Calculated properties

* TaCu2In (Fm-3m), +2% biaxial strain in the (110) plane: DFT (r2SCAN) frequency of the lowest Γ-point optical mode (negative values denote imaginary frequencies) 118.9 cm-1
* ZrY₃S₆ (R3̄, #148): DFT (r2SCAN) main component V_zz of the EFG tensor at Y -4.77 ×10²¹ V/m², yttrium electric field gradient (EFG) asymmetry parameter 0.38